| Formula | Space group | experimental value | Functional | Result |
|---|---|---|---|---|
| Si2N3H | Cmc21 | - | r2SCAN shifted to the HSE06 gap | a-axis refractive index at 589 nm 1.85; refractive index at 589 nm for light polarized along b 1.88; index of refraction for c-polarized light (589 nm) 1.89 |
| Cr1 O6 Pt1 Sb1 | P42nm, #102 | - | r2SCAN+U shifted to the HSE06 gap | index of refraction at 589 nm for light polarized perpendicular to the c-axis 2.30; index of refraction for c-polarized light (589 nm) 2.49 |
| Ba1 Br1 N3 | P21/m, #11 | - | r2SCAN shifted to the HSE06 gap | refractive index at 589 nm for light polarized along b 1.71; refractive index approximately perpendicular to (001) at a wavelength of 589 nm 1.74; n(589 nm) at 5° from the a axis 2.29 |
| K2 O7 W2 | P21/c, #14 | - | r2SCAN shifted to the HSE06 gap | refractive index at 589 nm for light polarized along b 2.00; n(589 nm) at 12° from the a axis 2.06; refractive index at 589 nm at 11° to the c axis 2.12 |
| Al1 Fe1 Mg1 O4 | P4122, #91 | - | r2SCAN+U shifted to the HSE06 gap | index of refraction at 589 nm for light polarized perpendicular to the c-axis 1.94; index of refraction for c-polarized light (589 nm) 1.93 |
| NdOF | Pnma | NdOF (phase not stated): refractive index 1.82 (at 589 nm) | r2SCAN shifted to the HSE06 gap | a-axis refractive index at 589 nm 1.89; refractive index at 589 nm for light polarized along b 1.88; index of refraction for c-polarized light (589 nm) 1.89 |
| Sr8Fe2Ru2O13 | C2/m | - | r2SCAN+U shifted to the HSE06 gap | refractive index at 589 nm for light polarized along b 2.20; n(589 nm) at 5° from the a axis 2.55; refractive index approximately perpendicular to (001) at a wavelength of 589 nm 2.59 |
| SrBr2·2H2O | C2/c, #15 | - | r2SCAN shifted to the HSE06 gap | refractive index approximately perpendicular to (001) at a wavelength of 589 nm 1.72; n(589 nm) at 6° from the a axis 1.78; refractive index at 589 nm for light polarized along b 1.78 |